First-principles data

Compound, Space group, System, Method, Remark, Result
wurtzite-stannite CdCu2GeS4, "Pmn2_1, #31", -, r2SCAN+rVV10, -, largest longitudinal-mode acousto-optic figure of merit 28.83 10⁻¹⁵ s³/kg; Brillouin figure (n⁷p²/ρv)_max 110 10⁻⁹ m² s/kg; pressure coefficient of the mean refractive index -8.40 10⁻³ per GPa; largest stress-optical coefficient 37.25 per TPa
monoclinic AgAl8Pd2, "C2/m, #12", -, r2SCAN meta-GGA, -, enthalpy of formation -0.3 eV/atom
monoclinic (NH4)2HPO3·H2O, "P2_1/c, #14", -, r2SCAN+rVV10 shifted to the HSE06 gap, -, static refractive index n(0) 1.49; high-frequency dielectric constant ε∞ 2.22; RI at 589 nm 1.50; optical birefringence (λ → ∞) 0.014; birefringence at 589 nm 0.015; reciprocal dispersive power 72
tetragonal Hf2O5Se2Y2, "I4/mmm, #139", "vacancy on the Hf sublattice, optimal growth conditions for forming the defect", r2SCAN with HSE06 band edges, further charges may be stable, defect formation enthalpy with the Fermi energy at midgap 3.16 eV